{"formula": "B33 HfNi", "sg": "Cmcm", "xc": "r2SCAN", "bare conduction-electron plasma energy E_p [eV]": 3.88, "smallest eigenvalue of the unscreened plasma frequency tensor [eV]": 3.56, "first (lowest) plasmon energy [eV]": 15.93, "negative of the ratio of the real to the imaginary part of the permittivity at 633 nm": 0.05, "solar absorptance of an opaque sample [%]": 41, "daylight transmittance of a 10 nm film [%]": 24}
{"formula": "antifluorite Rb2Te", "sg": "Fm-3m", "xc": "r²SCAN+rVV10 and r²SCAN", "α_e": 2.14, "electron polaron binding energy [meV]": 31, "electron-polaron mass m_pol [m_0]": 0.47, "Fröhlich electron-phonon coupling parameter for holes": 8.49, "effective LO phonon energy ħω_LO [meV]": 14}
{"formula": "YSc₂Ru", "sg": "P4/mmm", "xc": "r2SCAN", "CIELAB lightness": 76, "CIELAB a*": 0.00, "color parameter b*": 2, "chroma C*": 2}
{"formula": "RhOsO₄", "sg": "Cmmm", "xc": "r2SCAN", "net magnetization [μB per atom]": 0.0}
{"formula": "alpha-quartz SiO₂", "case": "C–Na complex (C(O)–Naᵢ)", "xc": "r2SCAN", "binding energy E_b for (C(O)–Naᵢ)⁰ formed from C(O)⁻¹ + Naᵢ⁺¹ (positive if bound) [eV]": 1.52, "binding energy E_b for (C(O)–Naᵢ)⁻¹ formed from C(O)⁻² + Naᵢ⁺¹ (positive if bound) [eV]": 2.89}
{"formula": "trigonal BaMg₂Bi₂ (0001) deposited on rhombohedral Al₂O₃ (0001)", "xc": "r²SCAN+rVV10", "work of separation (WoS) [J/m^2]": 2.11, "closest atomic contact across the interface [Å]": 2.23, "interface dipole Δ [eV]": 0.744}
{"formula": "Sr₃Al₂Ge₄", "sg": "C2/m", "xc": "r²SCAN with spin–orbit coupling", "remark": "The undoped crystal's own electrons and holes change the coefficient by 10 μV/K or more up to 10¹⁹ per cm³ at 300 K, up to 10²⁰ at 600 K and up to 10²⁰ at 900 K, and the second set's often at heavier doping and lower temperature too. Those values, of which some even have their sign reversed, hang on the overlap, and on giving electrons and holes the same relaxation time. r2SCAN can close a real gap. HSE06 gives these bands no gap", "electrical conductivity divided by relaxation time (undoped, third-best conducting axis, 300 K) [×10¹⁸ per Ω m s]": 2.0, "electrical conductivity divided by relaxation time (undoped, third-best conducting axis, 600 K) [×10¹⁸ per Ω m s]": 3.4, "electrical conductivity divided by relaxation time (undoped, third-best conducting axis, 900 K) [×10¹⁸ per Ω m s]": 5.3}
{"formula": "K₂MgNpSe₄", "sg": "P2/m", "xc": "r²SCAN+rVV10", "ΔE_f [eV per atom]": -1.6}
{"formula": "Ru(0001) on Mo2N(101) (anti-anatase structure)", "xc": "r²SCAN+rVV10", "interface spacing [Å]": 1.73}
{"formula": "La₂In₃Ge₃", "sg": "Pmmm", "xc": "r2SCAN", "G [GPa]": 31.3, "modulus of elasticity in tension [GPa]": 80.5, "Poisson's ratio σ": 0.29, "D_calc [g/cm^3]": 7.14, "bulk modulus of elasticity [GPa]": 63.1, "A^U": 0.10}
{"formula": "C₁₂H₁₄CaN₈", "sg": "P2₁/c", "xc": "r²SCAN+rVV10", "elastic stiffness constant C46 [GPa]": 0.8}
{"formula": "EuGaTeO6", "sg": "P312", "xc": "r2SCAN", "V_zz(O) [×10²¹ V/m²]": 9.87, "O quadrupolar asymmetry parameter η_Q": 0.76, "O quadrupolar coupling constant C_Q (absolute value) [MHz]": 6.11, "frequency of the uppermost O NQR line [MHz]": 1.68}
{"formula": "(1 0 3)-oriented MgCuGa₂ surface", "sg": "P4/mmm", "xc": "r2SCAN", "γ_surf [J/m^2]": 0.7}
{"formula": "Pd₄Au₃", "sg": "Immm", "xc": "r2SCAN", "ΔE_f [eV per atom]": -0.1}
{"formula": "PdZn₄", "sg": "Cmmm", "xc": "r2SCAN", "reflectivity for light of wavelength 450 nm [%]": 63, "reflectivity for light of wavelength 550 nm [%]": 69, "reflectivity for light of wavelength 633 nm [%]": 71, "reflectivity for light of wavelength 650 nm [%]": 71}
{"formula": "YZrCu4Si4", "sg": "P4/mmm", "xc": "r2SCAN", "average Y Bader charge [e]": 1.65, "average Zr Bader charge [e]": 1.62, "average Cu Bader charge [e]": -0.32, "average Si Bader charge [e]": -0.50}